Computed values

r²SCAN gives Y4Ga3Sn (space group Imm2, orthorhombic) a plasma frequency of 2.50 eV, a rms Fermi velocity of 3.16 ×10⁵ m/s, a lowest plasma frequency of 1.65 eV and a highest plasma frequency of 3.13 eV.
r²SCAN predicts that Ni7Ir3Si4 (space group C2/m) has a plasma frequency of 3.22 eV, a rms Fermi velocity of 2.85 ×10⁵ m/s, a resistivity times mean free path of 15.0 ×10⁻¹⁶ Ω m², a lowest plasma frequency of 2.19 eV, a highest plasma frequency of 4.18 eV and a resistivity times mean free path along best axis of 9.82 ×10⁻¹⁶ Ω m².
r2SCAN+rVV10 predicts that CaF (space group P4/nmm) has a plasma frequency of 3.63 eV, a rms Fermi velocity of 6.38 ×10⁵ m/s, a resistivity times mean free path of 24.2 ×10⁻¹⁶ Ω m², a lowest plasma frequency of 0.72 eV, a highest plasma frequency of 4.41 eV and a resistivity times mean free path along best axis of 16.3 ×10⁻¹⁶ Ω m².
r2SCAN+rVV10 gives Ba2MnS4 (space group I4/mmm, tetragonal) a plasma frequency of 2.20 eV, a rms Fermi velocity of 2.54 ×10⁵ m/s, a resistivity times mean free path of 34.8 ×10⁻¹⁶ Ω m², a lowest plasma frequency of 1.21 eV, a highest plasma frequency of 2.56 eV and a resistivity times mean free path along best axis of 29.1 ×10⁻¹⁶ Ω m².